ThPtBe in P213 was studied in DFT-r2SCAN, where its magnetic moment equals 0.00 μB/formula unit.
CaGaN in P4/nmm was studied in DFT-HSE06, where its magnetic moment per formula unit equals 0.00 μB.
Within DFT-r2SCAN, Ta2NbRu in Fm-3m is found to have a total magnetic moment per formula unit of 0.00 μB.
MgVReO7 in R3 was studied in DFT-r2SCAN, where its magnetic moment equals 0.00 μB/formula unit.
Within DFT-r2SCAN, La2GdNi6 in P-3m1 is found to have a magnetic moment per formula unit of 7.09 μB.
Within WC, HfCr4Al3 in P4/mmm (remark: another spin order may be lower) is found to have a magnetic moment of 9.64 μB per formula unit.
Within DFT-r2SCAN, ReP2O7 in P-1 is found to have a total magnetic moment of 0.00 μB per formula unit.
Eu10MgCd in I4/mmm was studied in DFT-PBEsol (remark: another spin order may be lower), where its net magnetic moment equals 75.13 μB per formula unit.
VMo2PtTe8 in P2/m was studied in r2SCAN+rVV10 (remark: another spin order may be lower), where its net magnetic moment equals 1.82 μB per formula unit.
CuCdZnAlTe4 in I-4 was studied in DFT-r2SCAN, where its magnetic moment equals 0.00 μB per formula unit.
Within HSEsol, Ti2VO4 in Imma is found to have a total spin moment per formula unit of 0.00 μB.
MnB2 in Pmmn was studied in DFT-r2SCAN, where its total moment μ_tot equals 0.00 μB per formula unit.
CrSbO2F2 in C2/c was studied in DFT-r2SCAN, where its magnetic moment equals 0.00 μB/formula unit.
Within r2SCAN+U, LiMnF3 in R3c is found to have a total magnetic moment per formula unit of 0.00 μ_B.
Within DFT-r2SCAN, Yb3Rh3Ga8 in Immm (remark: the magnetic order is undecided) is found to have a total spin moment of 0.00 μB/formula unit.
Within DFT-r2SCAN, Sc7Fe2Se2 in Imm2 is found to have a magnetic moment of 0.00 μB per formula unit.
Within r2SCAN+U, Tb2NiMnO6 in P21/c (remark: 4f moments left out) is found to have a total magnetic moment of 5.0 μB/formula unit.
Mo2Fe3As in P63/mmc was studied in DFT-r2SCAN, where its total spin moment equals 0.00 μB per formula unit.
Ir2Co3PtAl2 in Pmmm was studied in HISS (remark: another spin order may be lower), where its total magnetic moment per formula unit equals 7.08 μB.
Within DFT-r2SCAN, Y3InN4 in Cmmm is found to have a net magnetic moment of 0.00 μB per formula unit.
MgAuIn in F-43m was studied in DFT-r2SCAN, where its magnetic moment equals 0.00 μB/formula unit.
V8O7F2 in R-3m was studied in r2SCAN+U+rVV10, where its total magnetic moment equals 24.00 μB/formula unit.
Within r2SCAN+rVV10, Na2NbI6 in P321 is found to have a total spin moment per formula unit of 1.00 μB.
AgBr in P-3m1 was studied in vdW-DF-cx, where its total magnetic moment equals 0.00 μB per formula unit.